| compound | symmetry | theory | remark | total spin moment per formula unit [μB] |
|---|---|---|---|---|
| ZnNiIn₄O₈ (zinc nickel indium oxide) | F4̄3m, #216 | DFT (PBE) | another spin order may be lower | 2.01 |
| Co4PdSe8 | F-43m | DFT (r2SCAN) | - | 0.00 |
| B₂Er₂Li₂O₁₀Se | P2₁/c, #14 | DFT (r2SCAN) | 4f moments left out | 0.00 |
| Eu-Pt-Au compound Eu₂PtAu | Fm3̄m, #225 | DFT (PBEsol) | another spin order may be lower | 13.80 |
| Zr3Fe4Si4 | Immm | r2SCAN+rVV10 | - | 0.00 |
| Y-Co compound YCo₃ | R3̄m, #166 | DFT (r2SCAN) | - | 4.03 |
| CrO₆SbZr | P4₂nm, #102 | r2SCAN+U | - | 0.00 |
| Ca2MgAu3P3 | P63/mmc | DFT (r2SCAN) | - | 0.00 |